Compound & Symmetry & Method & Remark & Result \\
\hline
CuTeS & P2$_1$3, cubic & DFT (r2SCAN) & - & total magnetic moment 0.00 μB/formula unit \\
Sn2SbTe4 & C2/m & r²SCAN+rVV10 & - & net magnetic moment 0.00 μB/formula unit \\
KSbO$_2$ & C2/c, monoclinic & DFT (r2SCAN) & - & total magnetic moment 0.00 μB per formula unit \\
BaSrMn$_2$F$_{12}$ & R-3m, rhombohedral & RS-DDH & another spin order may be lower & magnetic moment 6.00 μB/formula unit \\
CuCrSnS$_4$ & P4$_1$22, tetragonal & DFT (r2SCAN) & - & magnetic moment 0.00 μB per formula unit \\
Ba$_4$LaPd$_3$O$_{12}$ & C2/m, monoclinic & DFT (r2SCAN) & - & net moment 1.0 μB/formula unit \\
VNbO$_4$ & C2/c, monoclinic & HSE12 & other calculations of this phase find no net moment & total magnetic moment per formula unit 2.00 μB \\
Nb$_3$Re$_2$N$_6$ & P-6m2, hexagonal & DFT (r2SCAN) & - & net moment 0.00 μB/formula unit \\
LaBiRuO$_5$ & P2/m, monoclinic & r²SCAN+rVV10 & - & magnetic moment 0.00 μB/formula unit \\
PdFeCoNi & Pmm2, orthorhombic & DFT (r2SCAN) & another spin order may be lower & total spin moment 5.87 μB/formula unit \\
FeCo$_2$InGa$_3$ & C2/m, monoclinic & HISS & another spin order may be lower & total spin moment 5.80 μB/formula unit \\
cinnabar HgTe & P3121 & DFT (r2SCAN) & - & total spin moment 0.00 μB per formula unit \\
Hf2ZrCrN4 & Pmm2 & DFT (PBEsol) & another spin order may be lower & total spin moment per formula unit 2.54 μB \\
Li5Si3B5O16 & P-4 & DFT (r2SCAN) & - & total spin moment per formula unit 0.00 μB \\
BaFeSi4O10 & P4/ncc & r²SCAN+D3 & D3 may have made this false; in its own antiferromagnetic order & total magnetic moment per formula unit 0.00 μB \\
LaRu$_3$Sn$_2$ & P6/mmm, hexagonal & WC & another spin order may be lower & magnetic moment 0.83 μB/formula unit \\